## Mg2Cu3Si (No. 166)
r2SCAN meta-GGA results
energy above the convex hull: 19 meV per atom
cohesive energy (E_coh): 3.52 eV atom⁻¹
N(E_F): 0.24 per eV per atom
Sommerfeld constant without mass enhancement: 3.36 mJ/(mol K²)
ρ: 5.30 g cm⁻³

## Y12Cu5Sn (No. 71)
r2SCAN meta-GGA results
energy above the convex hull: 17 meV per atom
cohesive energy (E_coh): 4.26 eV atom⁻¹
N(E_F): 0.72 per eV per atom
Sommerfeld constant without mass enhancement: 30.4 mJ/(mol K²)
ρ: 5.34 g cm⁻³
formation energy per atom including spin-orbit coupling: -0.246 eV atom⁻¹

## Cu2Ag8In (No. 12)
r2SCAN meta-GGA results
energy above the convex hull: 69 meV per atom
cohesive energy (E_coh): 2.97 eV atom⁻¹
N(E_F): 0.27 per eV per atom
Sommerfeld constant without mass enhancement: 6.9 mJ/(mol K²)
ρ: 10 g cm⁻³

## Sc2MoCr (P4mm)
r2SCAN meta-GGA results
energy above the convex hull: 184 meV per atom
cohesive energy (E_coh): 4.11 eV atom⁻¹
N(E_F): 0.84 per eV per atom
Sommerfeld constant without mass enhancement: 7.92 mJ/(mol K²)
ρ: 5.28 g cm⁻³

## YCr2Si2C (No. 123)
r2SCAN meta-GGA results
energy above the convex hull: 21 meV per atom
cohesive energy (E_coh): 5.13 eV atom⁻¹
N(E_F): 0.43 per eV per atom
Sommerfeld constant without mass enhancement: 6.06 mJ/(mol K²)
ρ: 5.20 g cm⁻³

## V9Ga2Sn (No. 47)
r2SCAN meta-GGA results
energy above the convex hull: 46 meV per atom
cohesive energy (E_coh): 4.44 eV atom⁻¹
N(E_F): 0.87 per eV per atom
Sommerfeld constant without mass enhancement: 24.7 mJ/(mol K²)
ρ: 6.91 g cm⁻³
formation energy per atom including spin-orbit coupling: -0.188 eV atom⁻¹

## AlSiP (R3m)
DFT (PBEsol) results
lowest q = 0 optical phonon frequency ν_opt (minus sign if imaginary): 87.00 cm^-1
mean linear expansion coefficient α at 300 K: 2.961 ppm/K
Grüneisen coefficient at a temperature of 300 K: 0.466
C_p(300 K): 61.53 J/(mol K)
standard entropy at 298.15 K: 61.77 J/(mol K)

## BiCuOS (No. 129)
r2SCAN meta-GGA results
C_V,m at 50 K: 34.8 J/(mol K)
C_V,m at 100 K: 60.0 J/(mol K)
C_V,m at 200 K: 82.8 J/(mol K)
C_V,m at 298 K: 91.2 J/(mol K)
C_V,m at 600 K: 97.2 J/(mol K)
C_V,m at 1000 K: 98.8 J/(mol K)